Computed values

crystal  symmetry  case  method  remark  result
Ac2HfN2Se2  I4/mmm  -  revTPSS  -  hole mass (harmonic mean over directions) 0.335 m_e
Ba3NiNb2O9  P-3m1  -0.75% uniaxial strain parallel to [11-20]  r2SCAN meta-GGA  doubtful  hole mass (harmonic mean over directions) 3.352 m_e
ordered Mg0.25Cd0.75S0.5Se0.5  Pm  -  SCAN+rVV10  -  hole mass (harmonic mean over directions) 0.383 m_e
CO2-III  Cmce  at 6 GPa  rev-vdW-DF2  -  hole mass (harmonic mean over directions) 2.072 m_e
GaBP2  P-4m2  -  MGGAC  -  hole mass (harmonic mean over directions) 0.280 m_e
Sr2SOCl2  C2  -  rev-vdW-DF2  doubtful  hole mass (harmonic mean over directions) 1.905 m_e
CaMgCdSb2  Cm  -  DFT-LDA  -  hole mass (harmonic mean over directions) 0.170 m_e; energy of mixing from CaMg2Sb2 and CaCd2Sb2 in the P-3m1 structure -11.91 meV/atom
ordered Ba0.25Sr0.75C2  C2  -  r2SCAN+D3(BJ)-ATM  doubtful  hole mass (harmonic mean over directions) 3.859 m_e
ordered Mg0.6Hg0.4Se0.2Te0.8  R3m  with the lattice vectors of Cd3Hg2SeTe4  DFT (PBEsol)  -  hole mass (harmonic mean over directions) 0.132 m_e
K2Pt3Se4  Fmmm  -  vdW-DF-cx  -  hole mass (harmonic mean over directions) 0.471 m_e
Ba2Y2O5  Ima2  -  r2SCAN+D3(BJ)-ATM  doubtful  hole mass (harmonic mean over directions) 0.919 m_e
Ba2AuP  R-3m  -  TASK  doubtful  hole mass (harmonic mean over directions) 1.689 m_e